Computed values

Crystal, Space group, Method, Unit-cell volume (16 atoms) [Å³]
Zn2Sn2AsBiSb2, No. 5, DFT-LDA, 466.4